First-principles data

MgCN2 [R-3m], (01-12) surface by DD-RSH-CAM, as a correction to r2SCAN -> surface electron affinity (EA) from the DD-RSH-CAM hybrid functional 0.23 eV, surface DD-RSH-CAM ionization energy (IE) of the lowest-energy facet 7.05 eV